Simulation summary

PBEsol predicts that face-centered cubic aluminum (P = 8 GPa) has a DOS within ~0.2 eV of E_F of 0.365 states/eV per atom and an avg. Fermi velocity v_F of 14.71 10⁵ m/s. PBEsol predicts that ordered Nb0.5Ta0.5 (space group Pm-3m) has a DOS within ~0.2 eV of E_F of 1.447 states/eV per atom, an avg. Fermi velocity v_F of 5.438 10⁵ m/s, a VRH shear modulus G of 51.51 GPa, a VRH Young's modulus of 142.0 GPa, an elastic constant C11 of 273.4 GPa and an elastic constant C12 of 155.2 GPa. PBE gives ordered Ge1.5Si1.5C (11-20) (space group P3m1) (8.4 Å slab) a DOS within ~0.2 eV of E_F of 0.252 states/eV per atom. PBEsol predicts that titanium monoselenide (space group P63/mmc) has a DOS within ~0.2 eV of E_F of 0.577 states/eV per atom and an avg. Fermi velocity v_F of 2.698 10⁵ m/s. PBE+SOC predicts that fluorite-type PtSn2 (space group Fm-3m) has a DOS within ~0.2 eV of E_F of 0.354 states/eV per atom and an avg. Fermi velocity v_F of 8.310 10⁵ m/s. PBEsol predicts that the (100) surface of Ti4CS (space group I-4m2) (6.7 Å film) has a DOS within ~0.2 eV of E_F of 0.836 states/eV per atom. LDA (VWN) gives β-lithium aluminide (space group Fd-3m) a DOS within ~0.2 eV of E_F of 0.177 states/eV per atom and an avg. Fermi velocity v_F of 5.478 10⁵ m/s. WC gives HfMoN2 (space group P-6m2) a DOS within ~0.2 eV of E_F of 0.610 states/eV per atom and an avg. Fermi velocity v_F of 2.916 10⁵ m/s. PBE predicts that a film, in (110) orientation, of indium (approximately 15 Å thick, with Sb on the outermost In sites) has a DOS within ~0.2 eV of E_F of 0.577 states/eV per atom. WC predicts that AgCuGa (space group P3m1) has a DOS within ~0.2 eV of E_F of 0.303 states/eV per atom and an avg. Fermi velocity v_F of 9.788 10⁵ m/s. revPBE+SOC predicts that alpha-tin (uniaxial strain ε = +2% along [111]) has a DOS within ~0.2 eV of E_F of 0.070 states/eV per atom. r²SCAN+D3(BJ) predicts that AlB2-type ScB2 (space group P6/mmm) has a DOS within ~0.2 eV of E_F of 0.278 states/eV per atom, an avg. Fermi velocity v_F of 6.347 10⁵ m/s, an intraband plasma frequency ω_p (isotropic average) of 5.612 eV, a ħω_p,ab of 5.746 eV, a Drude ħω_p (c-axis component) of 5.334 eV and a ρ × λ (directional average) of 10.52 10⁻¹⁶ Ω m². vdW-DF-cx predicts that C2MoNbTa (space group R3m) has a DOS within ~0.2 eV of E_F of 0.511 states/eV per atom. As measured, Ag (Fm-3m) has a plasma energy of 9.1 eV (300 K, infrared Drude fit). LDA gives face-centered cubic silver a DOS within ~0.2 eV of E_F of 0.256 states/eV per atom, an avg. Fermi velocity v_F of 14.37 10⁵ m/s, an intraband plasma frequency ω_p (isotropic average) of 9.369 eV and a ρ × λ (directional average) of 8.155 10⁻¹⁶ Ω m². r²SCAN gives NiPtAl (space group I4mm) a DOS within ~0.2 eV of E_F of 0.421 states/eV per atom, an avg. Fermi velocity v_F of 5.484 10⁵ m/s, an intraband plasma frequency ω_p (isotropic average) of 5.854 eV, a ħω_p,ab of 5.782 eV, a Drude ħω_p (c-axis component) of 5.995 eV and a ρ × λ (directional average) of 9.639 10⁻¹⁶ Ω m². WC predicts that AgLi (space group I41/amd) (keeping the AgAl lattice) has a DOS within ~0.2 eV of E_F of 0.328 states/eV per atom and an avg. Fermi velocity v_F of 8.674 10⁵ m/s.